GaCoY3 (space group C2/m) by r2SCAN => mean Bader charge (Y) 1.31 e, mean Bader charge (Co) -2.03 e, mean Bader charge (Ga) -1.89 e